Tl3YI6 in C2 by r2SCAN+rVV10 shifted to the HSE06 gap → direct optical absorption onset E$_{onset}$ at 1 μm⁻¹ 3.70 eV, computed optical absorption onset relative to E$_g$ 0.43 eV, direct optical absorption onset E$_{onset}$ at 10 μm⁻¹ 3.80 eV, coefficient of direct absorption for 589 nm light 0.00 per μm, photovoltaic efficiency limit of a 0.5 μm film from direct optical transitions 0.7 %